Simulation summary

Q: What does PET-MAD-S 1.6 (machine-learned potential) give for Al7P2N3Sb2 (Cm)?
A: The volume of the unit cell (Z = 2) is 474.6 Å³ and the volume per atom is 16.95 Å³.

Task: estimate the AM05 result for SrCaCuGa (Amm2).
Answer: unit cell volume (8 atoms) 217.0 Å³

Task: estimate the DFT-LDA result for Sn<sub>2</sub>Te<sub>2</sub>Se (R-3m).
Answer: volume of the conventional unit cell (hexagonal axes) 424.9 Å³, number of atoms in the cell 15 and volume per atom 28.33 Å³

Q: What does r2SCAN meta-GGA give for V<sub>6</sub>GaSn (Pm-3)?
A: The volume of the unit cell is 119.6 Å³, the number of atoms in the cell is 8 and the volume per atom is 14.95 Å³.

Task: estimate the DFT (PBE) result for TaNbP<sub>2</sub> (Imm2).
Answer: cell volume V 127.9 Å³ and number of formula units Z 2

Q: What does HISS give for LiVPd<sub>2</sub> (P4/mmm)?
A: The unit-cell volume is 54.47 Å³ and the number of formula units Z is 1.

Q: What does DFT (PBEsol) give for MgCuZn (I4mm)?
A: The unit cell volume (6 atoms) is 88.15 Å³.

Q: What does r2SCAN meta-GGA give for zinc cyanamide (I-42d)?
A: The unit cell volume (32 atoms) is 417.7 Å³.

Task: estimate the MACE-MPA-0 (machine-learned potential) result for Cd<sub>2</sub>Zn<sub>3</sub>S<sub>3</sub>Te<sub>2</sub> (R3m).
Answer: cell volume (hexagonal axes) 794.1 Å³ and number of formula units Z 3

Q: What does HSE06 hybrid DFT give for Cs2Ti4O9 (C2/m)?
A: The unit-cell volume (60 atoms) is 905.4 Å³ and the volume per atom is 15.09 Å³.

Task: estimate the vdW-DF3-opt2 result for CsRbCl (R3m).
Answer: volume of the conventional unit cell (hexagonal axes, 9 atoms) 497.8 Å³

Task: estimate the MACE-MPA-0 (machine-learned potential) result for Cs<sub>2</sub>TaBr<sub>4</sub>I<sub>2</sub> (I4/mmm).
Answer: unit cell volume 749.3 Å³, number of formula units Z 2 and volume per atom 41.63 Å³

Q: What does r2SCAN meta-GGA give for Sm<sub>3</sub>Au<sub>3</sub>Sb<sub>4</sub> (I-43d)?
A: The cell volume V (40 atoms) is 999.6 Å³.

Task: estimate the r2SCAN meta-GGA result for Ca<sub>2</sub>CoC (I-42d).
Answer: cell volume (16 atoms) 357.3 Å³

Task: estimate the DFT (PBEsol) result for Ni<sub>2</sub>SiS<sub>4</sub> (Fd-3m).
Answer: cell volume V (56 atoms) 861.9 Å³ and volume per atom 15.39 Å³

Q: What does r2SCAN meta-GGA give for GeSb<sub>3</sub> (R-3m)?
A: The unit-cell volume (hexagonal axes, Z = 6) is 694.5 Å³ and the volume per atom is 28.94 Å³.

Task: estimate the r2SCAN meta-GGA result for TmZnAl (P6<sub>3</sub>/mmc).
Answer: unit cell volume (Z = 2) 118.2 Å³

Task: estimate the r2SCAN+U result for Sr<sub>2</sub>CrO<sub>5</sub> (C2/m).
Answer: volume of the unit cell 516.2 Å³ and number of formula units Z 4

Q: What does DFT (PBEsol) give for Ni<sub>5</sub>Al<sub>4</sub>Ge (P4/mmm)?
A: The unit cell volume is 118.4 Å³ and the number of formula units Z is 1.

Task: estimate the optPBE-vdW result for HfTaSi (P-62m).
Answer: unit cell volume 160.5 Å³ and number of atoms in the cell 9

Q: What does HSE06 hybrid DFT give for Cu<sub>3</sub>AgCd<sub>2</sub>Si<sub>2</sub>Te<sub>8</sub> (C2)?
A: The unit cell volume is 930.3 Å³ and the number of formula units Z is 2.

Task: estimate the r2SCAN meta-GGA result for Ba2RuO5 (I4mm).
Answer: unit cell volume (16 atoms) 278.9 Å³

Task: estimate the DFT (PBEsol) result for WAlO<sub>4</sub> (C2/m).
Answer: unit cell volume (Z = 4) 238.7 Å³ and volume per atom 9.947 Å³

Task: estimate the HSE06 hybrid DFT result for VCr<sub>3</sub> (Immm).
Answer: conventional cell volume (Z = 2) 91.84 Å³

Task: estimate the DFT-LDA result for Bi2Sb6SeS5Te6 (Pm).
Answer: cell volume (20 atoms) 551.9 Å³

Task: estimate the r2SCAN+rVV10 result for NaHg<sub>2</sub>O<sub>2</sub>Br (C2/c).
Answer: volume of the unit cell (24 atoms) 473.3 Å³

Q: What does r2SCAN meta-GGA give for TaNbAgNi (P4mm)?
A: The cell volume V is 64.12 Å³ and the number of formula units Z is 1.

Task: estimate the vdW-DF-cx result for Mg(BH4)2 (P-3m1).
Answer: unit cell volume 105.9 Å³, number of atoms in the cell 11 and volume per atom 9.630 Å³

Q: What does r2SCANh give for zinc tungstate (C2/m)?
A: The cell volume V (Z = 4) is 305.5 Å³.

Task: estimate the r2SCAN+rVV10 result for CuPt3Al8 (Pm-3m).
Answer: unit-cell volume 200.8 Å³, number of formula units Z 1 and volume per atom 16.73 Å³

Task: estimate the TM result for TiNiCuSi<sub>2</sub> (I-4m2).
Answer: unit cell volume (10 atoms) 128.8 Å³ and volume per atom 12.88 Å³

Task: estimate the MACE-MPA-0 (machine-learned potential) result for Sc<sub>3</sub>CoAl<sub>3</sub>Sn<sub>2</sub> (P-62m).
Answer: volume of the unit cell (9 atoms) 172.2 Å³ and volume per atom 19.13 Å³